monoclinic Sr2Pt2Sn3 (C2/m, no. 12)
functional: r²SCAN
width of the hyperbolic region: 0.00 eV
average interband ε₂ between 800 and 2500 nm: 36

monoclinic Ta2RuPt6 (C2/m, no. 12)
functional: r²SCAN
width of the hyperbolic region: 0.00 eV
average interband ε₂ between 800 and 2500 nm: 51

hexagonal Ti2IrPdAl2 (P-6m2, no. 187)
functional: r²SCAN
width of the hyperbolic region: 0.00 eV
average interband ε₂ between 800 and 2500 nm: 51

La3Ag2Sn (Cmmm)
functional: r²SCAN
width of the hyperbolic region: 0.00 eV
average interband ε₂ between 800 and 2500 nm: 30

orthorhombic ErNiGa (Pnma, no. 62)
functional: r²SCAN
width of the hyperbolic region: 0.00 eV
average interband ε₂ between 800 and 2500 nm: 41

monoclinic Ta5Mo3 (C2/m, no. 12)
functional: r²SCAN
width of the hyperbolic region: 0.00 eV
average interband ε₂ between 800 and 2500 nm: 40

orthorhombic VRh5 (Cmmm, no. 65)
functional: r²SCAN
width of the hyperbolic region: 0.00 eV
average interband ε₂ between 800 and 2500 nm: 104

hexagonal ZrAgIn (P-6m2, no. 187)
functional: r²SCAN
width of the hyperbolic region: 0.00 eV
average interband ε₂ between 800 and 2500 nm: 37

SbTe2Se6 (C2/m)
functional: r2SCAN+rVV10
width of the hyperbolic region: 0.00 eV
average interband ε₂ between 800 and 2500 nm: 8.1

HfZrPd (P4/mmm)
functional: r²SCAN
width of the hyperbolic region: 0.00 eV
average interband ε₂ between 800 and 2500 nm: 32

Sr2Pd5Sn4 (Fmmm)
functional: r²SCAN
width of the hyperbolic region: 0.00 eV
average interband ε₂ between 800 and 2500 nm: 35

rhombohedral Sc2Cu5Zn12 (R-3m, no. 166)
functional: r²SCAN
width of the hyperbolic region: 0.00 eV
average interband ε₂ between 800 and 2500 nm: 60